DFT results

When SnPb4S3Te2 [No. 44] is calculated with PBEsol, the volume of the unit cell is 568.6 Å³ and the number of formula units Z is 2.

When C16H16N2O4Se [No. 15] is calculated with r2SCAN+rVV10, the volume of the unit cell is 1470 Å³, the number of formula units Z is 4 and the volume per atom is 9.420 Å³.

We ran r²SCAN on CsGdF4 [Pmma] and found that its volume of the unit cell is 236.3 Å³ and its number of atoms in the cell is 12.

We ran r²SCAN on KNO2 [No. 14] and found that its volume of the unit cell is 281.3 Å³ and its number of atoms in the cell is 16.

We ran r²SCAN on InSc2Y2N5 [No. 12] and found that its volume of the unit cell (Z = 4) is 520.1 Å³ and its volume per atom is 13.00 Å³.

When In4TeSe2S [Cm] is calculated with r2SCAN+D3(BJ), the volume of the unit cell (16 atoms) is 487.5 Å³.

We ran r²SCAN on V2GaC [R3m] and found that its volume of the unit cell (hexagonal axes, Z = 3) is 141.2 Å³ and its volume per atom is 11.76 Å³.

When AlBP2 [No. 115] is calculated with LDA, the volume of the unit cell (Z = 1) is 61.62 Å³ and the volume per atom is 15.41 Å³.

When KCsGeS3 [No. 12] is calculated with r2SCAN+rVV10, the volume of the unit cell (Z = 4) is 726.0 Å³ and the volume per atom is 30.25 Å³.

We ran r2SCAN+rVV10 on K2CeCuCl8 [P-1] and found that its volume of the unit cell (Z = 1) is 337.2 Å³.

When Ga2AlAs3 [F222] is calculated with GFN1-xTB (tight binding), the volume of the unit cell is 453.7 Å³ and the number of atoms in the cell is 24.

When MgZrPd2 [P63/mmc] is calculated with vdW-DF-cx, the volume of the unit cell (Z = 2) is 140.9 Å³.